First-principles data

Q: What does GFN1-xTB (tight binding) give for InGa₃P₄ [Pm3̄m]?
A: The cell volume V is 150.0 Å³ and the number of atoms in the cell is 8.

Task: estimate the DFT-PBE result for MgY₂Ni₂ [P4/mbm].
Answer: cell volume V 202.0 Å³ and number of atoms in the cell 10

Q: What does hybrid DFT (HSE06) give for KNaSrCaI₆ [R3]?
A: The cell volume V (hexagonal axes) is 1333 Å³ and the number of formula units Z is 3.

Task: estimate the PET-OMAD-S (machine-learned potential) result for MoNi₂ [P6/mmm].
Answer: cell volume V (3 atoms) 35.78 Å³ and volume per atom 11.93 Å³

Task: estimate the DFT (r2SCAN) result for TlCuHfS3 [Cmcm].
Answer: cell volume V (24 atoms) 515.0 Å³

Task: estimate the DFT (r2SCAN) result for FeIr₂Pd [R3m] (remark: doubtful).
Answer: cell volume V (hexagonal axes) 166.5 Å³ and number of formula units Z 3

Q: What does r²SCAN+rVV10 give for TaRuS4 [Amm2]?
A: The cell volume V is 223.0 Å³ and the number of atoms in the cell is 12.

Q: What does SevenNet-l3i5 (machine-learned potential) give for TaNi₂Ge₃ [P4/mmm] (remark: doubtful: it relaxed to a cell whose proportions differ from the given one's by over 8%)?
A: The cell volume V is 85.94 Å³ and the number of formula units Z is 1.

Q: What does WC give for Mg3LiAg2 [P4/mmm]?
A: The cell volume V (6 atoms) is 109.9 Å³.

Q: What does DFT (r2SCAN) give for GaAlP2 [R3m]?
A: The cell volume V (hexagonal axes, 12 atoms) is 245.0 Å³.

Q: What does WC give for ZrSiGeC [R3m]?
A: The cell volume V (hexagonal axes, 12 atoms) is 222.0 Å³ and the volume per atom is 18.50 Å³.

Q: What does PET-OMat-S (machine-learned potential) give for Ba₂RuTaO₆ [Fm3̄m]?
A: The cell volume V is 546.8 Å³ and the number of atoms in the cell is 40.

Q: What does DFT (r2SCAN) give for ScAl₄N₅ [P6₃mc]?
A: The cell volume V (20 atoms) is 216.2 Å³.

Task: estimate the DFT (r2SCAN) result for MnPd₂Be [P4/mmm].
Answer: cell volume V (Z = 1) 51.48 Å³

Task: estimate the DFT (r2SCAN) result for PtRhCuAl [P4₂/mmc].
Answer: cell volume V (8 atoms) 106.4 Å³

Q: What does DFT (r2SCAN) give for AgCuGa₂Te₃Se [Pc]?
A: The cell volume V (16 atoms) is 442.8 Å³ and the volume per atom is 27.68 Å³.

Task: estimate the PET-MAD-S 1.6 (machine-learned potential) result for CaMg3C6 [Pm].
Answer: cell volume V (10 atoms) 136.6 Å³

Q: What does r²SCAN+D3(BJ)-ATM give for TiPtSe₄ [P3̄m1]?
A: The cell volume V (Z = 1) is 132.6 Å³.

Q: What does r²SCAN+U give for KInCr₂F₆ [I422]?
A: The cell volume V is 300.2 Å³ and the number of formula units Z is 2.

Task: estimate the MACE-MPA-0 (machine-learned potential) result for RbO [Immm].
Answer: cell volume V 184.9 Å³, number of atoms in the cell 8 and volume per atom 23.12 Å³

Task: estimate the r²SCAN+rVV10 result for Rb₄OBr₂ [I4/mmm].
Answer: cell volume V 494.9 Å³, number of atoms in the cell 14 and volume per atom 35.35 Å³

Task: estimate the DFT-PBEsol result for MnFePdNi₅ [P4/mmm].
Answer: cell volume V 90.67 Å³ and number of formula units Z 1

Task: estimate the PBEsol+U result for MgZn₃S₄ [Pm].
Answer: cell volume V 157.4 Å³ and number of formula units Z 1

Q: What does hybrid DFT (HSE06) give for PtO2 [Fd-3m]?
A: The cell volume V (Z = 16) is 658.6 Å³ and the volume per atom is 13.72 Å³.

Q: What does SCAN give for L12 LaPd₃ [Pm3̄m]?
A: The cell volume V (Z = 1) is 73.40 Å³.

Q: What does DFT-PBEsol give for Ba₂HfNbO₆ [Fm3̄m]?
A: The cell volume V is 554.4 Å³ and the number of formula units Z is 4.

Task: estimate the PET-OMAD-S+D3(BJ) (machine-learned potential) result for Ga₂SeTe₂ [Imm2].
Answer: cell volume V (Z = 2) 268.7 Å³

Q: What does DFT-PBE give for Ta₂BeB₆ [P6/mmm]?
A: The cell volume V (9 atoms) is 77.94 Å³.

Task: estimate the SevenNet-l3i5 (machine-learned potential) result for RhAuCuZn [Pmmm].
Answer: cell volume V (4 atoms) 58.57 Å³

Task: estimate the hybrid DFT (HSE06) result for tetragonal GeP [I4mm].
Answer: cell volume V 70.57 Å³ and number of formula units Z 2

Q: What does PBE+D3(BJ) give for CuAu-ordered Ga2AsSb [P-4m2]?
A: The cell volume V (4 atoms) is 104.3 Å³.

Task: estimate the DFT-PBE result for Cs₅Na₃Se₄ [R3].
Answer: cell volume V (hexagonal axes) 1557 Å³, number of atoms in the cell 36 and volume per atom 43.26 Å³